PbCuO2 [Imma]; hybrid DFT (HSE06); magnetic moment per formula unit 0.00 μB
monoclinic Cs2Zn3S4 [P2/c, No. 13]; hybrid DFT (HSE06); total magnetization per formula unit 0.00 Bohr magnetons
Gd3Sc2Sn3 [P63/mcm]; DFT (r2SCAN); total spin moment 23.9 μB per formula unit
monoclinic Sc5Ag [Cm, No. 8]; DFT (r2SCAN); net magnetisation 0.00 μB per formula unit
monoclinic MgSiTe3 [C2/m, No. 12]; r2SCAN+rVV10; magnetic moment per formula unit 0.00 μB
Pt2Ga3Ge [Pn-3m]; DFT (r2SCAN); magnetic moment 0.00 μB per formula unit
V3Mo [Fm-3m]; DFT (r2SCAN); magnetic moment 0.00 μB/formula unit
tetragonal Sr3La2Al2O7(O2)2 [I4/mmm, No. 139]; DFT (r2SCAN); net moment 0.00 μB/formula unit
cubic MnFe2Ru [F-43m, No. 216]; DFT (r2SCAN); total magnetic moment 0.00 μB per formula unit
Rh2O3(II)-type Al2O3; DFT (r2SCAN); total magnetic moment 0.00 μB/formula unit
monoclinic K3P7S19 [P21, No. 4]; r2SCAN+rVV10; total magnetic moment per formula unit 0.00 μB
tetragonal CoNi3 [I4/mmm, No. 139]; DFT (r2SCAN); total magnetization per formula unit 3.97 Bohr magnetons
monoclinic Cs2Cu3SnF12 [P21/c, No. 14]; DFT (r2SCAN); net magnetic moment 0.00 μB/formula unit
monoclinic K3BC2N2 [Cm, No. 8]; DFT (r2SCAN); magnetic moment 0.00 μB per formula unit
VW3S4Te4 [P3m1]; r2SCAN+rVV10 (remark: another spin order may be lower); magnetic moment per formula unit 1.08 μB
rhombohedral CoZrF6 [R-3m, No. 166]; r2SCAN+U; net magnetic moment 0.00 μB/formula unit
monoclinic Gd2CuTiO6 [P21/c, No. 14]; r2SCAN+U; magnetic moment 0.00 μB per formula unit
hexagonal MnFeGe [P-62m, No. 189]; DFT (r2SCAN); net magnetic moment 5.2 μB per formula unit
cubic Na3SbS4 [I-43m, No. 217]; r2SCAN+rVV10; total spin moment per formula unit 0.00 μB
tetragonal EuRh2As2 [I4/mmm, No. 139]; DFT (r2SCAN); total spin moment per formula unit 0.00 μB
monoclinic WAl35As18P18 [Pm, No. 6]; r2SCANh (remark: the magnetic order is undecided); total magnetization per formula unit 1.00 Bohr magnetons
tetragonal Bi2RuAlO6 [I4/m, No. 87]; DFT (r2SCAN) (remark: another spin order may be lower); magnetic moment 1.04 μB/formula unit
Cs2InGaTe4 [I-42m]; DFT (r2SCAN); net moment per formula unit 0.00 μB
NbNi2Si2 [I4/mmm]; DFT (r2SCAN); total magnetization per formula unit 0.00 Bohr magnetons
orthorhombic FeCo3B2 [Fmm2, No. 42]; HSEsol; magnetic moment 7.31 μB/formula unit
O3-NaRhO2 [R-3m]; r2SCAN+rVV10; total spin moment 0.00 μB/formula unit
Bi4Te5S [C2/m]; r2SCAN+rVV10; total magnetic moment per formula unit 0.00 μB
hexagonal TiNbMn3Al [P63mc, No. 186]; DFT (r2SCAN); total spin moment 0.00 μB/formula unit
cubic Sc2Rh6B [Fm-3m, No. 225]; r2SCAN+rVV10; net moment 0.00 μB/formula unit
hexagonal SrMnAs [P63/mmc, No. 194]; DFT (r2SCAN); magnetic moment 0.00 μB/formula unit
orthorhombic Ta4SiC2 [Cmcm, No. 63]; DFT (r2SCAN); magnetic moment per formula unit 0.00 μB
PuAl2 [Cmmm]; HISS; total spin moment 0.00 μB/formula unit